Simulation summary

CsTi₃Bi₅ (P6/mmm)
functional: r2SCAN+rVV10
unit-cell volume (9 atoms): 272.1 Å³

Sn₃P₄ (P6₃/m)
functional: PBE
unit-cell volume (14 atoms): 433.4 Å³
volume per atom: 30.96 Å³

SrCa₂NP (P4/mmm)
functional: LDA
unit-cell volume: 106.5 Å³
number of formula units Z: 1

WTaCu₂ (P6̄m2)
functional: r²SCAN
unit-cell volume (4 atoms): 58.42 Å³